First-principles data

compound; space group; theory; net moment [μB/formula unit]
AgCu2F8; I222, #23; r2SCAN; 1.00